Lu3NbO7 [P-1] was studied in DFT-r2SCAN, where its second-order elastic constant C24 equals 6.7 GPa, its second-order elastic constant C25 equals 2.1 GPa, its second-order elastic constant C26 equals 23.8 GPa, its second-order elastic constant C34 equals 23.7 GPa, its second-order elastic constant C35 equals -25.2 GPa and its second-order elastic constant C36 equals 14.4 GPa.
Within the study of a defect (r2SCAN+rVV10, against HSE06's band edges), N-site C (C(N)) in orthorhombic ZnGeN2 [Pna21, no. 33] is found to have a defect formation energy at mid-gap under the most favorable growth conditions of 2.44 eV.
A neutral Ag vacancy in CsAgNpS3 [Cmcm] (Ag-rich) was studied in r2SCAN+rVV10, where its E_f (unrelaxed) equals 1.49 eV and its change in total magnetization equals -1 Bohr magnetons.
Within DFT-r2SCAN, HfTa2B4 [Immm, no. 71] is found to have a V/N of 10.6 A^3/atom.
Y2Ti2O5S2 [I4/mmm] (at 300 K) was studied in DFT-r2SCAN, where its median free path ℓ of the phonons that carry heat equals 27 nm, its median group velocity of heat-carrying phonons equals 3.5 km/s and its median phonon lifetime (heat-carrying modes) equals 6.8 ps.
EuSn [Cmcm, no. 63] was studied in r2SCAN+U, where its avg. spin mag. moment per Eu (own + induced) equals 7.15 Bohr magnetons.
(As4S4)(S8)4 [C222, no. 21] was studied in r2SCAN+rVV10, where its theoretical energy gap equals 1.99 eV.
Within DFT-r2SCAN, the Hf–Al complex (Hf(Si)–Al(Si)) in α-quartz SiO2 [P3221, no. 154] is found to have an ε(0/1−) − E_v of 0.95 eV.